DFT results

formula, symmetry, system, method, remark, result, experiment
CaMoB4, P6/mmm, "wavelength: 800, thickness: 10", GGA-PBEsol, -, lowest principal plasma energy 2.65 eV; R(800 nm) 57 %; −ε′/ε″ (800 nm) 0.26; lightness index L* 72; CIE a* 4; b* -1, -
ZrNb₂H₄, I4₁/a, -, r²SCAN, -, mean atomic volume 9.8 Å^3/atom, -
LaB₆, Pm3̄m, -, AM05, -, calculated band gap 0.00 eV, -
SrSe, Fm3̄m, lattice fixed to that of SrS, GGA-PBE, -, calculated smallest valence-to-conduction band gap at the same k-point 2.457 eV, "unstrained SrSe (NaCl structure, Fm-3m): smallest direct gap = 4.47 eV (2 K, at X)"
TiCoIrBe, F-43m, -, GGA-PBEsol, -, electrical resistivity at 300 K 12.5 μΩ-cm, -
In₆P₅As, Cm, +2% axial strain along [001] at fixed cross-section, GGA-PBEsol, doubtful: the gap is so narrow that the bands may be inverted, direction-averaged hole mass mh (harmonic mean) 0.066 mₑ, -
TaW2, I4/mmm, -, GGA-PBEsol, -, lowest zone-center optical phonon frequency (negative if imaginary) 162.4 cm⁻¹; phonon contribution to the basal-plane electrical resistivity at 300 K 3.358 μΩ-cm; c-axis resistivity due to electron-phonon scattering at 300 K 4.012 μΩ-cm; electron-phonon mass enhancement parameter λ 0.153; electron MFP at 300 K 29.04 nm, -
Ta₂RuN₃, P6̄2m, -, MACE-MPA-0 (machine-learned potential), -, lowest zone-center optical phonon frequency (negative if imaginary) -42.87 cm⁻¹, -
"GaAs, doped with 10^19 cm⁻³ Be, grown at 600 °C with anion share 0.5", -, -, r2SCAN, -, common logarithm of the number of holes per cubic centimeter 19.00; supersaturation expressed as a chemical potential difference -0.545 eV, -
ZrGa₃Al, P4/mmm, -, GGA-PBE, -, ρ_calc 6.02 g cm⁻³; formation energy with respect to competing phases 29 meV atom⁻¹; cohesive energy per atom 3.86 eV/atom; Fermi-level density of states 0.31 per eV per atom, -
YFe₂AsN, Cmcm, "double counting: fixed, kelvin: 600", PBEsol+DMFT at 600 K with a fixed double counting, -, relative DMFT spectral weight of the magnetic ions at the poorer gap edge (taken as 0 for no gap or a gap set by a wide band) 0.0 %, -
InGaAl₂N₄, P4̄2m, -, vdW-DF-cx, -, direction-averaged hole mass mh (harmonic mean) 0.468 mₑ, -
Mg₂Pd₅CdPb₂, I4/m, -, GGA-PBEsol, -, "direction-averaged CLTE (PBEsol, full QHA, T = 300 K) 21.8 ppm/°C; magnitude ratio of negative to positive mode contributions to the CTE at 300 K (PBEsol) 0.0 %", -
AlPN₂, P4̄m2, -, GGA-PBEsol, without LO-TO splitting, top zone-centre optical mode 584 cm⁻¹, -
tetragonal ZrOS, P4/nmm, -, r²SCAN, -, static dielectric constant ε0 21.8, -
AlB2-type ZrB₂, -, -, GGA-PBE, -, ρ0λ along c 25.26 10⁻¹⁶ Ω m², -